With DFT (PBE), we obtain for NiGeSi2 (space group R-3m) a magnetic moment of 0.00 μB/formula unit.

Calculations on NbFe4Pt (space group No. 216) with r2SCAN meta-GGA yield a magnetic moment of 9.19 μB/formula unit.

With r2SCAN+rVV10, we obtain for Rb3Cd4 (space group No. 63) a magnetic moment of 0.00 μB/formula unit.

With r2SCAN meta-GGA, we obtain for Ni12Pt12Si22BAs (space group No. 1) a magnetic moment of 0.00 μB/formula unit.